r²SCAN predicts that rock-salt zinc monoxide (311) (top layer a half layer of O, then Zn) has a half the trace of the surface stress tensor (tensile positive) of 0.9 N/m.
r²SCAN predicts that Fe1 Mg1 Y1 (C2/m) has a magnetic ordering (Curie) temperature of 761 K, a mean-field transition temperature TMF of 1120 K, a ΘCW of 1120 K and an energy width of the spin-wave spectrum of 459 meV.
r2SCAN with HSE06 band edges predicts that a vacant Ag site in LaAgOS (lanthanum silver oxysulfide) (P4/nmm) (at the chemical potential limit most favorable to the defect) (remark: The perfect crystal gains by a distortion that a defect or a carrier set off in another calculation, so it is probably unstable at 0 K, and these numbers are for the undistorted form) has a formation energy with the Fermi level at midgap of -0.29 eV.
r²SCAN gives rock-salt PaP an average volume per atom of 22.1 Å³/atom.